First-principles data

- amorphous Zr2Al2O7, nitrogen replacing oxygen (N_{O}), mean over sites: HSE06 (remark: this method failed its lab check; a learned potential made the glass) effective correlation energy U_eff at q = 0 -0.54 eV
- amorphous LaAlO3, Ga on La's site, mean over sites: HSE06 (remark: this method failed its lab check; a learned potential made the glass) effective correlation energy U_eff at q = -1 -0.70 eV